DFT results

When LiPdH (P4/mmm, no. 123) is calculated with DFT-r2SCAN, the relative width of the superconducting gap distribution on the Fermi surface in r2SCAN, with any spin-orbit coupling correction is 253 %, the r2SCAN London penetration depth λL in the clean limit, including any SOC correction is 40 nm, the ξ_clean (r²SCAN, incl. spin-orbit coupling correction, if any) is 1886 nm, the λ⟨ω²⟩ (r2SCAN, with any SOC correction) is 1262 meV² and the logarithmic average phonon frequency ω_log in r2SCAN, including any spin-orbit correction is 37.4 meV.
When Ru₃Rh₅ (Pmm2, no. 25) is calculated with DFT-r2SCAN, the relative width of the superconducting gap distribution on the Fermi surface in r2SCAN, with any spin-orbit coupling correction is 35 %, the r2SCAN London penetration depth λL in the clean limit, including any SOC correction is 41 nm, the ξ_clean (r²SCAN, incl. spin-orbit coupling correction, if any) is 220 nm, the λ⟨ω²⟩ is 256 meV² and the logarithmic average phonon frequency ω_log in r2SCAN, including any spin-orbit correction is 21.2 meV.